Computed values

TlSnTeBr (R3m) | HSE06 with spin-orbit coupling | HSE06 Rashba coefficient α$_R$ at the VBM 1.91 eV Å | overall uniaxial spin fraction at the conduction band minimum in HSE06 93 % | E$_g$^dir − E$_g$ (HSE06+SOC) 0.08 eV | HSE06 overall share of valence-band-edge spins along a single axis 50 % | valence-band-edge valley splitting calculated with HSE06 0.000 meV